DFT results

compound, symmetry, functional, remark, result
CuAgSe4O10, "P-1, no. 2", rVV10, -, total magnetic moment per formula unit 0.00 μB
Mn4Tl3As4 (manganese thallium arsenide), "I4/mmm, no. 139", r²SCAN, -, net magnetic moment 0.00 μB/formula unit
Ag2TeS3, Cc, r²SCAN, -, total spin moment 0.00 μB per formula unit
Na6BiH2Cl, "R3, no. 146", r²SCAN+rVV10, -, total magnetic moment per formula unit 0.00 μB
BaTi4O6 (barium titanium oxide), "P4/mmm, no. 123", r²SCAN, the magnetic order is undecided, total magnetic moment 0.35 μB per formula unit
Mg2BeF6 (magnesium beryllium fluoride), "P2_1, no. 4", GGA-PBE, -, total magnetic moment 0.00 μB per formula unit
Cs2LiRuC6N6, "Fm-3m, no. 225", MS1, another spin order may be lower, total magnetic moment 1.00 μB/formula unit
Sb2TeSe2, "Pnma, no. 62", r²SCAN+rVV10, -, net moment 0.00 μB/formula unit
La4N2S3, Pnnm, HSE06, -, magnetic moment 0.00 μB/formula unit
Cs2SrGeO4, "I-4, no. 82", r²SCAN, -, net magnetic moment 0.00 μB/formula unit
intermetallic Co3Ni2AgAl15, "Cm, no. 8", SOGGA11, another spin order may be lower, total spin moment 1.23 μB/formula unit
Tl2BrCl, "Fd-3m, no. 227", r²SCAN+rVV10, -, magnetic moment 0.00 μB/formula unit